First-principles data

At the DFT-PBEsol level, BeAg2SiTe3S (P1) shows a cell volume per atom of 24.8 Å3/atom. At the DFT (r2SCAN) level, Pd<sub>15</sub>InSn<sub>4</sub> (P4/mmm) shows an ε<sub>1</sub> at 633 nm of -11 and an imaginary relative permittivity (2nk) at 633 nm of 33.